Simulation summary

Crystal & Space group & System & Theory & Remark & Result \\
\hline
SnO2-MgO-ZnO-WO3 glass (23 mol% MgO, 16 mol% ZnO and 5 mol% WO3, balance SnO2) & - & - & r²SCAN+rVV10 & a learned potential made the glass & harmonic heat capacity at 500 K 0.501 J g⁻¹ K⁻¹; harmonic heat capacity at 600 K 0.517 J g⁻¹ K⁻¹ \\
Cu8O11 & Fdd2 & double counting: following, bands: pbesol, kelvin: 600 & PBEsol+DMFT at 600 K & - & spectral weight on magnetic ions normalised to the total at the poorer edge of the DMFT energy gap, assigned 0 if there is no gap or a broad band sets it 0.00 % \\
InY3Se6 & No. 36 & (131) facet & r²SCAN+rVV10 & - & surface energy 0.7 J m⁻² \\
C5H11IN2OS & No. 2 & - & r²SCAN+rVV10 & - & second-order elastic constant C44 6.2 GPa; second-order elastic constant C55 7.8 GPa; second-order elastic constant C66 7.4 GPa; second-order elastic constant C14 0.6 GPa; second-order elastic constant C15 -4.6 GPa; second-order elastic constant C16 4.0 GPa \\
TiN (001) on a ReB2 (10−10) substrate & - & - & r²SCAN+rVV10 & - & interfacial cleavage energy 2.46 J m⁻²; work of adhesion (capped at twice the metal surface energy) 2.46 J m⁻²; Young–Dupré contact angle 68 deg; vertical distance across the interface 2.18 angstrom \\
Pd3Zr & No. 194 & - & DFT (r2SCAN) & - & ρλ along the worst axis 31.2 ×10⁻¹⁶ Ω m² \\
tetragonal Ni3Ta & - & (112) facet & DFT (r2SCAN) & on (112), next to Ni and Ta & DFT-r2SCAN energy of side-by-side CH4 dissociation products -0.63 eV \\
sulvanite-type copper tantalum telluride & - & n-type carriers & r²SCAN with spin–orbit coupling & The undoped crystal's own electrons and holes change the coefficient by 10 μV/K or more up to 10¹⁸ per cm³ at 900 K, and the second set's often at heavier doping and lower temperature too. Those values hang on the gap, and on giving electrons and holes the same relaxation time. r2SCAN usually makes a gap too narrow. HSE06 gives these bands a gap of 1.58 eV & Seebeck coefficient S at T = 900 K and doping concentration 1e+18 cm⁻³ -658 μV/K; Seebeck coefficient S at T = 900 K and doping concentration 1e+19 cm⁻³ -537 μV/K; Seebeck coefficient S at T = 900 K and doping concentration 1e+20 cm⁻³ -340 μV/K; Seebeck coefficient S at T = 900 K and doping concentration 1e+21 cm⁻³ -150 μV/K \\
Ag8Ca3Sr & No. 160 & - & DFT (r2SCAN) & - & shear elastic modulus 15.5 GPa; modulus of elasticity 42.8 GPa; Poisson's ratio 0.38; volumetric mass density 6.56 g/cm3; bulk modulus −V(∂P/∂V) 57.4 GPa; universal anisotropic index 0.31 \\
Ga2Mo4Ti & No. 25 & - & DFT (r2SCAN) & - & V/N 15 Å³ per atom \\
PtFeNa4O6 & No. 5 & - & r²SCAN+U & - & mean on-site interatomic force constant (IFC) for Na 81 N/m; mean on-site interatomic force constant (IFC) for Fe 182 N/m; mean on-site interatomic force constant (IFC) for Pt 613 N/m; mean on-site interatomic force constant (IFC) for O 163 N/m \\
FeNbHf2 & No. 123 & - & DFT (r2SCAN) & - & V/N 18 Å³ per atom \\